Calculated properties

## Sr2LaSb2 (P-3m1)
r²SCAN+rVV10 results
(ρλ)_max (worst transport axis): 65.6 ×10⁻¹⁶ Ω m²
degree of transport spin polarisation: 5 %

## intermetallic Sr5In9 (R-3m)
DFT-r2SCAN results
unscreened Drude ħω_p: 3.28 eV
minimum Drude plasma frequency over polarization directions: 1.78 eV
lowest plasmon excitation energy: 10.80 eV
−Re(ε)/Im(ε) at a wavelength of 633 nm: 0.25
solar absorptivity of the opaque material: 37 %
light transmittance τ_v of a 10 nm layer: 22 %

## V2O5 (vanadia) (Cmcm), nitrogen-for-oxygen substitution, Wyckoff site 8f, x = 0, y = 0.25, z = 0.57
r²SCAN+rVV10 with HSE06 band edges results
no. of unpaired electrons for defect charge +3: 2
no. of unpaired electrons for defect charge +2: 1
no. of unpaired electrons for defect charge +1: 0.00
no. of unpaired electrons for defect charge -1: 0.00

## Ba4BiPO (I4mm)
r²SCAN shifted to the HSE06 gap with spin–orbit coupling results
static index of refraction (electronic only): 2.88
optical permittivity ε_opt: 8.27
n at 589 nm: 3.39
double refraction at long wavelengths: 0.085
birefringence value (Δn) at λ = 589 nm: 0.201
photon energy at which the direct absorption coefficient reaches 1 μm⁻¹: 0.83 eV

## Nb5Mo (Cmmm)
HSEsol results
cell volume per atom: 17.0 Å³ per atom

## Nb2GaAl3 (R-3m)
DFT-PBEsol results
remark: doubtful
N(E) within ~0.2 eV of E_F: 0.598 states/eV per atom

## Pd9Cu2Sb (P4/mmm)
DFT-r2SCAN results
average Bader charge of Pd: -0.15 e
average Bader charge of Cu: 0.30 e
average Bader charge of Sb: 0.71 e

## NaCaMgSbTe (P3m1)
DFT-r2SCAN results
ρ: 3.75 g/cm3
energy above the lowest-energy combination of other phases: 73 meV per atom
cohesive energy: 3.03 eV per atom

## niobium gold zinc carbide Nb4AuZnC2 (P-6m2)
DFT-r2SCAN results
Nb 4d PDOS at E_F (states/eV/Nb atom): 0.79
Au 5d PDOS at E_F (states/eV/Au atom): 0.20
Zn 3d PDOS at E_F (states/eV/Zn atom): 0.021
C 2p PDOS at E_F (states/eV/C atom): 0.094

## K3B6O10Cl (KBOC) (R3m)
optB86b-vdW results
formation energy: -2.51 eV per atom

## calcium osmium bismuth oxide Ca2OsBiO6 (R-3)
GW (G0W0@r²SCAN) results
calculated E_g: 1.28 eV

## SrAl2Ge2O8 (P-3)
r²SCAN+U ΔSCF, scaled to measurement results
est. first 4f-to-5d transition energy of Ce(III) in absorption: 4.13 eV

## monolayer Bi2Se3 stacked on monolayer MgPSe3
r²SCAN+rVV10 with HSE06 band edges results
conduction-band edge of Bi2Se3 above that of MgPSe3: -1.82 eV

## intermetallic Pt15ZnSn4 (P4/mmm)
DFT-r2SCAN results
cell volume per atom: 16.0 Å³ per atom

## cesium nickel chromium selenide Cs2NiCrSe4 (C2/c)
r²SCAN+rVV10 results
magnetic moment: 0.00 Bohr magnetons per atom

## Rb2KNb3O9 (P3m1)
mBJ results
median energy of optical excitations: 7.536 eV

## Ag3Se4Cl (C2)
HSEsol results
magnetic moment: 0.00 Bohr magnetons per atom

## lithium calcium molybdenum chloride Li2CaMoCl8 (P-1)
r²SCAN+U+rVV10 shifted to the HSE06 gap results
calculated onset energy in excess of the band gap E_g: 0.00 eV
589 nm absorption coefficient due to k-conserving transitions: 3.6 per μm
photovoltaic efficiency limit of a 0.5 μm film from direct optical transitions: 25.4 %

## MgAl2Se2S2 (R-3m)
HSE06+D3 results
calculated lowest direct bandgap: 2.02 eV
calculated band-gap energy (incl. SOC): 1.84 eV
ρ: 3.38 g/cm3
energy above the lowest-energy combination of other phases: 102 meV per atom

## hafnium silicon tantalum oxide glass (Si/(Hf+Si+Ta) = 0.27, Ta/(Hf+Si+Ta) = 0.1)
r²SCAN+rVV10 results
remark: a learned potential made the glass
harmonic heat capacity at 500 K: 0.383 J g⁻¹ K⁻¹
harmonic heat capacity at 600 K: 0.399 J g⁻¹ K⁻¹

## silver scandium fluoride Ag5ScF8 (I-4)
DFT-r2SCAN results
electron mass m* in the basal (ab) plane: 0.52 m0
electron effective mass along c: 0.47 m0

## CaRu(PO4)2 (C2/m)
DFT-r2SCAN results
θ_CW: -56 K

## thallium vanadium chloride Tl5V3Cl12 (P-62m)
r²SCAN+U+rVV10 results
magnetization: 0.18 T
spin polarization at E_F: 100 %

## delta-AuSn
DFT-r2SCAN results
cell length a: 4.359 Å
cell parameter along the c axis: 5.592 Å
measured: a = 4.32, c = 5.53 Å (NiAs type)